Simulation summary

r2SCAN meta-GGA gives AgMgPt2O6 in Cmmm, no. 65 (evaluated at temperature T = 300 K) a cubic anharmonicity of the forces at classical thermal amplitudes as a percentage of the harmonic term of 13, a percentage share of four-phonon interactions in the scattering of heat-conducting phonons of 10 and a tunnelling contribution as a percentage of thermal conductivity of 1.

r2SCAN meta-GGA gives Zr3Rh2Si3 in Cmcm, no. 63 a R(450 nm) of 47 %, a R(550 nm) of 47 %, a R(633 nm) of 49 % and a R(650 nm) of 50 %.